KHg₂NbMo₂Te₂Se₄ in Cm (carriers: holes, per-atom: 0.1) was studied in r²SCAN, where its r2SCAN superconducting transition temperature at a doping of 0.1 holes per atom equals 8.9 K, its r2SCAN superconducting transition temperature from anisotropic theory with 0.1 holes per atom equals 9.2 K, its electron-phonon coupling strength calculated with r2SCAN at a hole concentration of 0.1 per atom equals 0.96 and its ω_log (r2SCAN, 0.1 holes/atom) equals 11.7 meV.